MnInBrCl2 in P2_1/m; r2SCAN+U+rVV10; Néel temperature: 8.0 K; mean-field critical temperature: 64 K; Weiss constant θ: -66 K; bandwidth of spin-wave excitations: 6.7 meV
intermetallic Ca5Pt2Au in I4/mcm; r²SCAN; density of states at the Fermi level: 0.58 per eV per atom
VFeSb in P63/mmc, +3% uniaxial strain along [1-100]; optB86b-vdW (remark: doubtful); net magnetization: 0.0 μB/atom
orthorhombic RuP2(101) covered by tetragonal LaOBr(001); r2SCAN+rVV10; ideal work of separation: 0.50 J/m2; shortest interfacial contact distance: 2.69 angstrom; interface dipole potential step ΔV: -0.22 eV
Tl2U3O8(IO3)4 in P-1; r²SCAN; elastic stiffness constant C44: 15.7 GPa; elastic stiffness constant C55: 18.4 GPa; elastic stiffness constant C66: 14.2 GPa; elastic stiffness constant C14: -3.1 GPa; elastic stiffness constant C15: -5.5 GPa; elastic stiffness constant C16: 5.8 GPa
intermetallic WMnAl2 in P4mm; r²SCAN; volume: 14 Å³ per atom
fcc Cu(100)/orthorhombic SrZrO3(010) contact; r2SCAN+rVV10 with HSE06 band edges (remark: this method failed a lab check: a barrier's change between two metals on one substrate); Schottky barrier height for electrons: 1.69 eV; Schottky barrier height for holes: 3.62 eV
intermetallic HfRhSn in P-62m; r²SCAN; ε″ (interband, 0.5 eV): 4.0; ε″ (interband, 0.75 eV): 9.8; ε″ (interband, 1 eV): 14; ε″ (interband, 1.25 eV): 26; ε″ (interband, 1.5 eV): 18; ε″ (interband, 2 eV): 20
C5H11CuN3O3 in P-1; r2SCAN+rVV10; m_e* (DOS): 20 m_e; effective conduction band density of states (300 K): 2.2e+21 per cm³; separation between the lowest conduction band and the next one of the same spin: 1.64 eV; hole DOS mass m_dh: 21 m_e; valence-band effective DOS at 300 K: 2.4e+21 per cm³; separation of the two highest valence bands in the VBM spin channel: 0.26 eV
intermetallic Ti4IrAg in P4/mmm; MACE-MPA-0 (machine-learned potential); lowest zone-centre optic mode frequency (negative when imaginary): 82.50 cm-1
double perovskite Sr2YBiO6; r2SCAN+rVV10; shear modulus μ: 69 GPa; elastic modulus (E): 177 GPa
hafnium gallium carbide Hf2GaC in P6_3/mmc; r²SCAN; formation energy: -0.8 eV/atom
cubic ThO2(110) covered by tetragonal Bi2O2Se(103); r2SCAN+rVV10; ideal work of separation: 0.85 J/m2; shortest interfacial contact distance: 2.27 angstrom; interface dipole potential step ΔV: 1.26 eV
Rb3HgMn2Cl9 in P-3m1; r2SCAN+U+rVV10; average net Bader charge per Rb atom: 0.89 e; average net Bader charge per Hg atom: 0.97 e; average net Bader charge per Mn atom: 1.47 e; average net Bader charge per Cl atom: -0.73 e
silver uranium fluoride Ag6UF12 in R-3; r²SCAN; electric field gradient (EFG) V_zz at silver nuclei: -4.34 ×10²¹ V/m²; EFG asymmetry (Ag): 0.88
intermetallic Mn4FeGa in C2/m; r2SCAN with spin–orbit coupling; anisotropy constant K: 0.32 MJ/m³; MCA energy: 0.032 meV per magnetic atom
titanium platinum antimonide Ti10PtSb5 in I422; r²SCAN; dip position in the reflection spectrum: 530 nm; dip reflectivity R_dip: 40 %
HoVB4 in Pbam; r²SCAN; shortest B–B bond length: 1.76 angstrom; V–B nearest-neighbor distance: 2.28 angstrom; Ho–B nearest-neighbor distance: 2.61 angstrom
Ag2AsS2 in Pc; r²SCAN; elastic stiffness constant C11: 61.6 GPa; elastic stiffness constant C12: 39.6 GPa; elastic stiffness constant C13: 32.9 GPa; elastic stiffness constant C22: 72.0 GPa; elastic stiffness constant C23: 36.1 GPa; elastic stiffness constant C33: 59.8 GPa
intermetallic PrNi2Sn2 in I4/mmm; r²SCAN; dip position in the reflection spectrum: 670 nm; dip reflectivity R_dip: 32 %
sodium rhenate(VII) in Cmcm; r2SCANh; net magnetization: 0.0 μB/atom
CaAu8Zn4 in I4/mmm; r²SCAN; volume: 17 Å³ per atom
titanium tin nitride Ti2SnN in P6_3/mmc; r2SCAN+SOC; N(E) within ~0.4 eV of E_F: 0.631 states/eV per atom
VTeCl3OF4 in Cm; r2SCAN+rVV10; volume: 18 Å³ per atom
HfRu/β-Ga2O3(001) Schottky junction; r²SCAN; interfacial energy: -0.86 J/m2
sodium thallium iron iodide NaTlFe2I8 in C2/m; r2SCAN+U+rVV10; Fe spin moment magnitude (with SOC): 3.81 Bohr magnetons
intermetallic HoNi4Cd in F-43m; r²SCAN; electric field gradient (EFG) V_zz at holmium nuclei: 0.00 ×10²¹ V/m²; electric field gradient (EFG) V_zz at nickel nuclei: -1.75 ×10²¹ V/m²; EFG asymmetry (Ni): 0.00; magnitude of e²qQ/h at the Ni site: 6.84 MHz; highest Ni NQR frequency: 3.42 MHz; electric field gradient (EFG) V_zz at cadmium nuclei: 0.00 ×10²¹ V/m²
yttrium carbide Y4C3 in I-43d, temperature: 300; Boltzmann equation in r2SCAN; average κ_L at 300 K (BTE, r2SCAN): 3.89 W/(m·K); lattice thermal conductivity along the least conductive direction at 300 K (BTE, r2SCAN): 3.89 W/(m·K); highest-to-lowest directional ratio of lattice thermal conductivity κ_l at 300 K obtained by solving the BTE with r2SCAN force constants: 1.00; mean phonon Γ/ω at 300 K (r2SCAN BTE): 2.19 %; coherence fraction κ_C/(κ_P + κ_C) at 300 K from r2SCAN BTE calculations: 15.76 %
intermetallic TiAg2Al, (110) film, around 8 angstroms thick, outermost titanium swapped out for tungsten; PBEsol; average nearest-neighbour interatomic distance: 2.656 angstrom; thickness excluding van der Waals radii: 6.684 angstrom; nearest-neighbor distance between a substituted site and the rest of the film: 2.662 angstrom
AuSnPSe3 in P-1; r2SCAN+rVV10; elastic stiffness constant C24: -1.7 GPa; elastic stiffness constant C25: -1.6 GPa; elastic stiffness constant C26: -4.5 GPa; elastic stiffness constant C34: -3.1 GPa; elastic stiffness constant C35: -3.5 GPa; elastic stiffness constant C36: 0.3 GPa
orthorhombic CaTiO3 in Pnma, holes; HSE06 with spin–orbit coupling; 300 K Seebeck coefficient when doped to 1e+18 carriers per cubic centimeter: 696 μV K⁻¹; 300 K Seebeck coefficient when doped to 1e+19 carriers per cubic centimeter: 500 μV K⁻¹; 300 K Seebeck coefficient when doped to 1e+20 carriers per cubic centimeter: 320 μV K⁻¹; 300 K Seebeck coefficient when doped to 1e+21 carriers per cubic centimeter: 183 μV K⁻¹
tungsten molybdenum telluride WMo2Te6 in P-6m2; r2SCAN+rVV10; 5d orbital population per W atom (occupied states): 5.2; centroid of the occupied W 5d PDOS (E_VBM = 0): -2.40 eV; 4d orbital population per Mo atom (occupied states): 5.4; centroid of the occupied Mo 4d PDOS (E_VBM = 0): -2.32 eV; 5s orbital population per Te atom (occupied states): 1.8; centroid of the occupied Te 5s PDOS (E_VBM = 0): -11.35 eV